Computed values

Mo2Mn4Ga3C3 [Cmcm]; r²SCAN; heat of formation -0.14 eV per atom
AlReCl8 [Cmcm]; r²SCAN+rVV10; absolute local spin moment on Re including SOC 1.05 μ_B; spin contribution to the total magnetic moment with SOC 1.95 μB per formula unit
RbAg2AsSe4 [I222]; r²SCAN+rVV10; electric field gradient Vzz at Rb -0.45 ×10²¹ V/m²; EFG asymmetry parameter η at the Rb site 0.79; modulus of the rubidium nuclear quadrupole coupling e²Qq/h 1.45 MHz; highest ν_NQR(Rb) 0.797 MHz; electric field gradient Vzz at Ag -13.8 ×10²¹ V/m²; EFG asymmetry parameter η at the Ag site 0.17
monoclinic HfO2 [P21/c], Sr on Hf's site next to Zr on Hf's site; r²SCAN (remark: the host may rearrange around Sr_Hf(0)); binding energy of the complex for Sr_Hf⁰ + Zr_Hf⁰ → (Sr_Hf-Zr_Hf)⁰ (energy cost of separating the pair) -0.25 eV
SrMg6Zn4 [P-6m2], Pb_Mg (12-fold site), substitution level 1/18; PBEsol+D3(BJ); DOS within ~0.4 eV of EF 0.369 states/eV per atom
Mg2Sb [P4/nmm]; r²SCAN; electronic DOS at the Fermi energy 0.37 per eV per atom
Cs2NbCl2F4 [C2/m]; r²SCAN+rVV10; E_hull 35 meV per atom; cohesive energy per atom 4.49 eV per atom; ρ 4.00 g/cc
Y7P3 [P63mc]; r²SCAN+rVV10; electron count per formula unit in the interstitial region 0.13
Zr3Au2Al [P4/mmm]; r²SCAN; density of states at the Fermi energy including spin-orbit interaction 0.77 per eV per atom
GdHoAg2O4 [P-3m1]; r²SCAN; average electron effective mass 0.63 m_0
P63/mmc MoS2(0001) on P-3m1 SnSe2(0001); r²SCAN+rVV10 with HSE06 band edges; valence band offset Ev(MoS2) − Ev(SnSe2) 0.50 eV; conduction band offset Ec(MoS2) − Ec(SnSe2) 0.67 eV
wurtsalt ZnZrN2 [P3m1]; an optimally tuned hybrid with spin-orbit coupling; computed VBM–CBM gap 3.12 eV
Tl2Pb2VO5 [P21/m], temperature: 300; Boltzmann equation in PET-OMat, on a structure that the potential relaxed and DFT didn't; coherence fraction κC/κL at 300 K (MLIP, BTE) 29.89 %; fraction of the scattering of heat-carrying phonons arising from four-phonon (4ph) processes at 300 K in a Boltzmann transport calculation with a machine learning interatomic potential (MLIP) 16.8 %; phonon MFP at 50% of cumulative κL at 300 K from the Boltzmann transport equation with an MLIP 6.5 nm; κ_lat (a axis, 300 K, MLIP-BTE) 0.43 W/mK; MLIP-based phonon thermal conductivity in the b direction at 300 K from Boltzmann transport theory 1.17 W/mK; lattice thermal conductivity κL in the c direction at 300 K from the phonon BTE with a machine learning interatomic potential 0.44 W/mK
SrMg3Zn [P21/m]; r²SCAN; electric field gradient Vzz at Sr -2.87 ×10²¹ V/m²; EFG asymmetry parameter η at the Sr site 0.45; modulus of the strontium nuclear quadrupole coupling e²Qq/h 21.2 MHz; highest ν_NQR(Sr) 3.48 MHz; electric field gradient Vzz at Zn -2.92 ×10²¹ V/m²; EFG asymmetry parameter η at the Zn site 0.44
Hg6Si2O7 [C2/m], interstitial H; DD-RSH-CAM (remark: further charges may be stable); (+1/−1) transition level above the valence band 2.45 eV; (+1/−1) transition level below the conduction band 0.34 eV
MgPdF6 [Fm-3m]; GGA-PBEsol; min. optical phonon freq. at Γ (imag. as negative) -90.60 cm^-1; ⟨ε∞⟩ 2.526; zero-frequency electronic refractive index (directional average) 1.589; extraordinary minus ordinary refractive index 0.000
ε-MoO3; r²SCAN+D4; net magnetization 0.00 μB/atom
V8O15 [P-1]; r²SCAN+U; B0 207 GPa
RbKLiP [P63mc]; PET-OMat-S (machine-learned potential) (remark: doubtful: it relaxed to a cell whose proportions differ from the given one's by over 8%; without LO-TO splitting); highest optical phonon frequency at Γ 294 cm^-1
Sr4Fe4O11 [Cmmm], F_O (site 1 of 3), substitution level 1/22; r²SCAN (remark: not the ground state); DOS within ~0.4 eV of EF 0.165 states/eV per atom; DOS spin polarization near EF -49.05 %; net spin magnetisation per cell 34.08 μ_B; largest atomic spin magnetic moment 3.782 μ_B
RaErAuTe3 [Cmcm]; r²SCAN+rVV10; heat of formation -1.40 eV per atom
film of Im-3m Fe (110) on Pnnm OsSb2 (010); r²SCAN+rVV10; shortest nearest-neighbor distance across the interface 2.45 angstrom; interface dipole barrier 0.358 eV
YGeTe3 [P-31m]; r²SCAN; net magnetization 0.00 μB/atom
LiNb3Cl8 [Cmce]; r²SCAN; VB1–VB2 splitting 0.03 eV
GaCrCl2F [P4/mmm]; r²SCAN+U; TN 33 K; magnetic ordering temperature in the mean-field approximation 96 K; paramagnetic Curie temperature θp -53 K; magnon bandwidth W 15 meV; highest magnon speed 5.8 km s⁻¹; slowest spin-wave velocity vsw 0.57 km s⁻¹
Ba2LaTaO6 [R-3], Cu_Ta, substitution level 1/4; DD-RSH-CAM; computed largest energy gap near the Fermi level 2.834 eV; computed ε(lowest unoccupied) − ε(highest occupied) 2.424 eV
VBr4F6 [P21/c]; r²SCAN+rVV10; volume per atom 18.8 A^3/atom
Zn2Sn2SbP3 [C2]; GGA-PBEsol; transverse elastic wave velocity in the polycrystal 2.660 km s⁻¹; Debye temperature (elastic) 304.6 K
amorphous tin-germanium-silicon-sulfur (9 at.% Sn, 50 at.% Ge, 11 at.% Si and 30 at.% S); r²SCAN+rVV10 (remark: a learned potential made the glass); isochoric specific heat capacity from harmonic phonons at 500 K 0.402 J g⁻¹ K⁻¹; isochoric specific heat capacity from harmonic phonons at 600 K 0.407 J g⁻¹ K⁻¹
CaPt6B2 [P6/mmm]; r²SCAN+SOC; DOS within ~0.2 eV of EF 0.291 states/eV per atom
Zr3Cu4Si2/AlGaAs2 (001) stack; r²SCAN with HSE06 band edges (remark: this method failed its lab check); electron injection barrier 0.78 eV; hole injection barrier 0.96 eV
YScSbSe [R3m]; r²SCAN+rVV10; ρλ product along the least favorable axis 43.3 ×10⁻¹⁶ Ω m²; transport spin polarisation -4 %